Calculated properties

DFT (r2SCAN) predicts that VRh4Cu3 [C2/m] has a ΔH<sub>f</sub> of -0.14 eV per atom. DFT (r2SCAN) predicts that La<sub>2</sub>Al<sub>2</sub>Se<sub>3</sub>S [Pm] has a ΔH<sub>f</sub> of -1.55 eV per atom. DFT (r2SCAN) gives Au5SnGe [P4/mmm] a ΔH<sub>f</sub> of 0.06 eV per atom. DFT (r2SCAN) predicts that LiC<sub>6</sub> [R-3m] has a ΔH<sub>f</sub> of -0.02 eV per atom. r²SCAN+U gives Li<sub>2</sub>CaCrO<sub>4</sub> [I-42m] a ΔH<sub>f</sub> of -2.47 eV per atom. DFT (r2SCAN) gives Ag<sub>7</sub>PtF<sub>4</sub> [P3m1] (without spin polarization) a ΔH<sub>f</sub> of -0.75 eV per atom. DFT (r2SCAN) predicts that cesium gadolinium sulfate [P-3] has a ΔH<sub>f</sub> of -2.23 eV per atom. rMS-RPBEl gives CaYSeS [P4/mmm] (superlattice with a 1 + 1 repeat) (remark: doubtful: it includes the strain energy of another functional's geometry) a ΔH<sub>f</sub> of -1.91 eV per atom. DFT (LDA) predicts that Pb<sub>2</sub>SrCaSe<sub>4</sub> [P2/m] (remark: doubtful: it includes the strain energy of another functional's geometry) has a ΔH<sub>f</sub> of -1.26 eV per atom. DFT (r2SCAN) gives BaAg<sub>2</sub>HfF<sub>8</sub> [P2/m] a ΔH<sub>f</sub> of -3.09 eV per atom. DFT (r2SCAN) gives TiNb [P21/m] a ΔH<sub>f</sub> of 0.05 eV per atom. PET-OMat-S (machine-learned potential) gives WIr<sub>4</sub>Al<sub>3</sub> [P4/mmm] a ΔH<sub>f</sub> of -0.77 eV per atom. r²SCAN+D3(BJ) gives WTaSSe<sub>3</sub> [C2/m] a ΔH<sub>f</sub> of -0.84 eV per atom. r²SCAN+rVV10 predicts that Cu2PuS3 [P21/m] has a ΔH<sub>f</sub> of -0.96 eV per atom. hybrid DFT (HSE06) gives Ru7Rh [Fmm2] (remark: doubtful: it includes the strain energy of another functional's geometry) a ΔH<sub>f</sub> of 0.01 eV per atom. DFT (r2SCAN) predicts that In<sub>5</sub>Bi [Cmmm] has a ΔH<sub>f</sub> of 0.03 eV per atom. DFT (PBEsol) predicts that ZrTi<sub>2</sub>TaN<sub>4</sub> [P2/m] has a ΔH<sub>f</sub> of -1.70 eV per atom. r²SCAN+rVV10 predicts that MnGeTe<sub>3</sub> [R-3] (ferromagnetic order) (remark: doubtful: it includes the strain energy of another functional's geometry) has a ΔH<sub>f</sub> of -0.24 eV per atom. BEEF-vdW gives WMn<sub>2</sub>GaB<sub>4</sub> [Pmmm] a ΔH<sub>f</sub> of -0.27 eV per atom. r²SCAN+rVV10 gives CoTe<sub>2</sub>I [P-1] a ΔH<sub>f</sub> of -0.13 eV per atom. WC gives TiFeIrAl [F-43m] (remark: doubtful: it includes the strain energy of another functional's geometry) a ΔH<sub>f</sub> of -0.82 eV per atom. DFT (r2SCAN) predicts that ScTa<sub>4</sub>C<sub>4</sub> [I4/m] has a ΔH<sub>f</sub> of -0.79 eV per atom. PET-OMat-S (machine-learned potential) predicts that TaFeAuAl [F-43m] (remark: not the ground state) has a ΔH<sub>f</sub> of -0.09 eV per atom. DFT (PBEsol) predicts that Co<sub>2</sub>NiPtAl<sub>4</sub> [Pmm2] has a ΔH<sub>f</sub> of -0.68 eV per atom. DFT (r2SCAN) gives KSrF<sub>3</sub> [Pmmn] a ΔH<sub>f</sub> of -3.65 eV per atom. DFT (LDA) gives Pd<sub>2</sub>Ga<sub>3</sub> [P-3m1] a ΔH<sub>f</sub> of -0.56 eV per atom. DFT (LDA) predicts that MgHf4Zr5 [P4/mmm] (remark: doubtful: it includes the strain energy of another functional's geometry) has a ΔH<sub>f</sub> of 0.07 eV per atom. r²SCAN+U predicts that MgMnSnF6 [P312] has a ΔH<sub>f</sub> of -3.00 eV per atom. DFT (r2SCAN) predicts that Ba<sub>3</sub>La<sub>6</sub>CoCu<sub>2</sub> [P-31c] has a ΔH<sub>f</sub> of 0.06 eV per atom. MACE-MPA-0 (machine-learned potential) predicts that Pb<sub>3</sub>Sn<sub>3</sub>TeSe<sub>5</sub> [Cm] has a ΔH<sub>f</sub> of -0.48 eV per atom. DFT (r2SCAN) predicts that Si<sub>5</sub>GeP<sub>8</sub> [R-3m] has a ΔH<sub>f</sub> of 0.06 eV per atom. DFT (r2SCAN) predicts that Ni6GeSi [P4/mmm] has a ΔH<sub>f</sub> of -0.34 eV per atom.